Computed values

At the r²SCAN level, perovskite YTiO₃ (100) (remark: on (100), with the saddle 0.50 eV below the gas) shows a kinetic barrier to dissociative adsorption of NH₃ gas with the r2SCAN meta-GGA of 0.00 eV.